r2SCAN run on tetragonal BaMgPtGe₂ (I4̄m2) finished: energy above the ground-state hull = 87 meV per atom, cohesive energy = 4.10 eV atom⁻¹, Fermi-level density of states = 0.35 per eV per atom, unrenormalised electronic heat capacity coefficient = 4.15 mJ/(mol K²), crystal density = 7.52 g/cm^3, energy of formation including the spin-orbit interaction = -0.647 eV atom⁻¹